Ta4Mo2Re2O23 in R32, (0001) surface by band alignment in G0W0 (on r2SCAN's bands) → surface G0W0 ionization potential 9.78 eV, electron affinity χ of the lowest-energy surface from G_0W_0 6.86 eV